- Gd2CoAl4Si2 (gadolinium cobalt aluminum silicide) [I4/mmm]: PET-OMat-S (machine-learned potential) bulk modulus 89 GPa
- lead sesquioxide (Pb2O3) [Cmcm]: r2SCAN+rVV10 bulk modulus 85 GPa
- Y3Fe2Hg intermetallic [P4/mmm]: HISS (remark: not the ground state; doubtful) bulk modulus 64 GPa
- WTaAl6 intermetallic [C2/m]: PBEsol bulk modulus 146 GPa
- Ba4PtAg3 [Pmm2]: r2SCAN bulk modulus 27 GPa
- FeAl12 [Im-3]: r2SCAN bulk modulus 89 GPa
- Y3Ti3Rh9Si2 (yttrium titanium rhodium silicide) [P-62m]: r2SCAN bulk modulus 174 GPa
- Mg2BN2Cl [Pbca]: r2SCAN bulk modulus 78 GPa